Computed values

| Crystal | Space group | Theory | Result |
|---|---|---|---|
| Li$_4$Ni$_3$Ti$_3$Nb$_2$O$_{16}$ | No. 8 | r2SCAN+U | volume of the conventional unit cell 584.1 Å³; number of atoms in the cell 56 |
| intermetallic Ti$_3$Sn | No. 221 | SG4 | unit-cell volume 69.75 Å³; number of atoms in the cell 4 |
| NaSr$_2$AcF$_8$ (sodium strontium actinium fluoride) | No. 47 | r²SCAN | conventional cell volume (12 atoms) 198.1 Å³ |
| MgAl$_2$S$_4$ (magnesium thioaluminate) | No. 121 | TM | cell volume (Z = 2) 297.8 Å³ |
| chalcopyrite lithium gallium ditelluride | No. 122 | PET-OMat-S (machine-learned potential) | volume of the conventional unit cell (Z = 4) 492.5 Å³; volume per atom 30.78 Å³ |
| intermetallic Ca$_2$Ag$_3$Ga | No. 166 | GGA-PBEsol | cell volume (hexagonal axes) 373.4 Å³; number of atoms in the cell 18 |
| BaVSi2O7 | Cmcm | PBE+U | unit-cell volume 601.9 Å³; number of formula units Z 4; volume per atom 13.68 Å³ |
| Ba$_2$In$_2$O$_5$ (barium indium oxide) | No. 25 | MACE-MPA-0 (machine-learned potential) | cell volume V (Z = 1) 157.8 Å³ |
| intermetallic Pd$_2$NiSn | No. 123 | optB86b-vdW | unit cell volume 60.08 Å³; number of atoms in the cell 4 |
| intermetallic Ag$_6$Al | No. 148 | r²SCAN | cell volume (hexagonal axes) 355.9 Å³; number of formula units Z 3 |
| intermetallic PtPd$_6$Cu | No. 225 | GAM | unit cell volume (32 atoms) 499.5 Å³ |
| Na2MgSiTe4 | I-42m, No. 121 | r²SCAN | unit-cell volume (16 atoms) 476.4 Å³ |